DFT results

Compound & Functional & Root mean square Fermi velocity [10⁵ m/s] & ω$_{p}$ (E ∥ a) [eV] & ω$_{p}$ (E ∥ b) [eV] & c-axis plasma frequency [eV] \\
\hline
antifluorite Be$_{2}$Si & DFT (r2SCAN) & 6.24 & 3.18 & 3.18 & 3.18 \\